{"compound": "Al3Ru4W", "space_group": "I4/mmm", "method": "DFT-HSE06", "volume of the conventional unit cell [Å³]": 216.0, "number of atoms in the cell": 16}
{"compound": "ScVAs2Cl2", "space_group": "Pm", "method": "PBE+D3(BJ)", "volume of the conventional unit cell [Å³]": 127.3, "number of formula units Z": 1}
{"compound": "MgKP", "space_group": "P4/nmm", "method": "DFT-HSE06", "volume of the conventional unit cell (Z = 2) [Å³]": 149.6}
{"compound": "BiCs3Te4", "space_group": "Cmc21", "method": "DFT-PBE", "volume of the conventional unit cell (32 atoms) [Å³]": 1648}
{"compound": "VLaF7", "space_group": "P21/c", "method": "r2SCAN+U+rVV10", "volume of the conventional unit cell (Z = 4) [Å³]": 491.0, "volume per atom [Å³]": 13.64}
{"compound": "germanium(IV) nitride", "space_group": "Imma", "method": "DFT-r2SCAN", "volume of the conventional unit cell [Å³]": 557.8, "number of formula units Z": 8}
{"compound": "cubic cadmium telluride", "space_group": "F-43m", "method": "DFT (LDA)", "volume of the conventional unit cell (8 atoms) [Å³]": 264.9, "volume per atom [Å³]": 33.12}
{"compound": "GaMg14Ca", "space_group": "Amm2", "method": "DFT-r2SCAN", "volume of the conventional unit cell (32 atoms) [Å³]": 735.7, "volume per atom [Å³]": 22.99}
{"compound": "InScN2", "space_group": "C2/m", "method": "DFT-PBEsol", "volume of the conventional unit cell (32 atoms) [Å³]": 381.3}
{"compound": "HfMoSe2Te2", "space_group": "P2/m", "method": "DFT-r2SCAN", "volume of the conventional unit cell (6 atoms) [Å³]": 157.6}
{"compound": "Sr2Mg4Pt3", "space_group": "P-62m", "method": "DFT-r2SCAN", "volume of the conventional unit cell [Å³]": 809.6, "number of atoms in the cell": 36}
{"compound": "lithium barium fluoride", "space_group": "Pm-3m", "method": "DFT-PBEsol", "volume of the conventional unit cell [Å³]": 61.86, "number of formula units Z": 1, "volume per atom [Å³]": 12.37}
{"compound": "titania", "space_group": "P3121", "method": "MACE-MPA-0 (machine-learned potential)", "volume of the conventional unit cell (Z = 3) [Å³]": 177.5, "volume per atom [Å³]": 19.72}
{"compound": "BaPbF6", "space_group": "R-3", "method": "DFT-PBEsol", "volume of the conventional unit cell (hexagonal axes, Z = 3) [Å³]": 360.2}
{"compound": "IrY2La", "space_group": "Pnma", "method": "DFT-r2SCAN", "volume of the conventional unit cell [Å³]": 460.0, "number of atoms in the cell": 16}
{"compound": "Ni6WTa", "space_group": "Pmm2", "method": "DFT-r2SCAN", "volume of the conventional unit cell (8 atoms) [Å³]": 94.16}
{"compound": "RhNaF4", "space_group": "P21/c", "method": "DFT-r2SCAN", "volume of the conventional unit cell (Z = 2) [Å³]": 146.9, "volume per atom [Å³]": 12.24}
{"compound": "PdTa2", "space_group": "I4/mcm", "method": "PET-OMat-S (machine-learned potential)", "volume of the conventional unit cell (12 atoms) [Å³]": 210.4, "volume per atom [Å³]": 17.53}
{"compound": "Al2In3P2As3", "space_group": "R3m", "method": "r2SCAN+D3(BJ)-ATM+SOC", "volume of the conventional unit cell (hexagonal axes) [Å³]": 743.5, "number of formula units Z": 3}
{"compound": "NbZr2LuO8", "space_group": "I-4", "method": "SevenNet-0+D3(BJ) (machine-learned potential)", "volume of the conventional unit cell [Å³]": 277.7, "number of atoms in the cell": 24}
{"compound": "Bi2Si3O9", "space_group": "P63/m", "method": "DFT-HSE06", "volume of the conventional unit cell [Å³]": 393.4, "number of formula units Z": 2}
{"compound": "Ti2Zr2C3N", "space_group": "R-3m", "method": "DFT-r2SCAN", "volume of the conventional unit cell (hexagonal axes) [Å³]": 275.3, "number of atoms in the cell": 24}
{"compound": "AuSiAs", "space_group": "F-43m", "method": "DFT-PBE", "volume of the conventional unit cell [Å³]": 248.1, "number of formula units Z": 4}
{"compound": "V2S", "space_group": "P4/nmm", "method": "vdW-DF3-opt1", "volume of the conventional unit cell [Å³]": 82.81, "number of atoms in the cell": 6}
{"compound": "Mg26LiSe27", "space_group": "Fm-3m", "method": "B3LYP", "volume of the conventional unit cell [Å³]": 4555, "number of formula units Z": 4, "volume per atom [Å³]": 21.09}
{"compound": "MoZr2N3", "space_group": "P-3m1", "method": "DFT (LDA)", "volume of the conventional unit cell (6 atoms) [Å³]": 65.37}
{"compound": "Al2ScLaO6", "space_group": "R32", "method": "DFT-PBEsol", "volume of the conventional unit cell (hexagonal axes) [Å³]": 305.9, "number of atoms in the cell": 30}
{"compound": "NiMo3W2", "space_group": "Pmmm", "method": "DFT-HSE06", "volume of the conventional unit cell (6 atoms) [Å³]": 90.27, "volume per atom [Å³]": 15.05}
{"compound": "MnSe", "space_group": "Fm-3m", "method": "MACE-MPA-0 (machine-learned potential)", "remark": "not the ground state", "volume of the conventional unit cell (8 atoms) [Å³]": 160.7}
{"compound": "NbTa2CN2", "space_group": "Pm", "method": "DFT-PBEsol", "volume of the conventional unit cell (6 atoms) [Å³]": 68.87, "volume per atom [Å³]": 11.48}
{"compound": "V15IrIn15SbO64", "space_group": "P1", "method": "DFT-r2SCAN", "volume of the conventional unit cell (Z = 1) [Å³]": 1067, "volume per atom [Å³]": 11.11}
{"compound": "LiLaBi2O7", "space_group": "I-4m2", "method": "PW91", "volume of the conventional unit cell (22 atoms) [Å³]": 354.2, "volume per atom [Å³]": 16.10}